Computed values

r2SCAN+rVV10 predicts that Pm-3m LaAlO3(110), distorted by relaxation, on Pm-3m RuAl(110) (remark: this method missed its lab check) has a bulk static ε$_{r}$ of the film material along the surface normal of 29.5 and an ion-clamped dielectric constant of the film's bulk crystal perpendicular to the film plane of 4.48.
r2SCAN+rVV10 gives the orthorhombic SrZrO$_{3}$ (001)/Ni (110) interface (remark: this method missed its lab check) a bulk static ε$_{r}$ of the film material along the surface normal of 31.2 and an ion-clamped dielectric constant of the film's bulk crystal perpendicular to the film plane of 4.29.
r2SCAN+rVV10 gives Fm-3m SrF2(111) on Fm-3m Rh(111) (remark: this method missed its lab check) a bulk static ε$_{r}$ of the film material along the surface normal of 6.49 and an ion-clamped dielectric constant of the film's bulk crystal perpendicular to the film plane of 2.18.
r2SCAN+rVV10 gives the CaZrO$_{3}$ (100)/body-centered cubic W (110) interface (remark: this method missed its lab check) a bulk static ε$_{r}$ of the film material along the surface normal of 28.4 and an ion-clamped dielectric constant of the film's bulk crystal perpendicular to the film plane of 4.32.